When AgMoO3F (P21/m, #11) is calculated with DFT (r2SCAN), the high-frequency dielectric constant is 4.89, the ionic dielectric constant ε_ion is 10.7, the index of refraction is 2.21, the Δn is 0.391, the reflectance R (hν < E_g) is 0.142 and the high-frequency polarizability α_∞ is 11.4 Å³ per formula unit. We ran DFT (r2SCAN) on monoclinic sodium antimony disulfide (C2/c, #15) and found that its high-frequency dielectric constant is 6.84, its ionic dielectric constant ε_ion is 17.2, its index of refraction is 2.62, its Δn is 0.583, its reflectance R (hν < E_g) is 0.200 and its high-frequency polarizability α_∞ is 15.4 Å³ per formula unit. When gallium aluminum nitride (GaAl7N8) (Cm, #8) is calculated with DFT (r2SCAN), the high-frequency dielectric constant is 4.34, the ionic dielectric constant ε_ion is 4.03, the index of refraction is 2.08, the Δn is 0.042, the reflectance R (hν < E_g) is 0.123 and the high-frequency polarizability α_∞ is 21.2 Å³ per formula unit. When Th2O(PO4)2 (dithorium oxide phosphate) (Cmce, #64) is calculated with DFT (r2SCAN), the high-frequency dielectric constant is 2.90, the ionic dielectric constant ε_ion is 6.28, the index of refraction is 1.70, the Δn is 0.079, the reflectance R (hν < E_g) is 0.068 and the high-frequency polarizability α_∞ is 20.0 Å³ per formula unit.